Simulation summary

beryllium cadmium zinc telluride BeCd$_{2}$ZnTe$_{4}$ (#160)
functional: PET-MAD-S 1.6 (machine-learned potential)
cell volume per atom: 30.2 Å3/atom

copper zinc tantalum oxide Cu$_{4}$ZnTa$_{3}$O$_{12}$ (#146)
functional: r²SCAN+U
cell volume per atom: 10.9 Å3/atom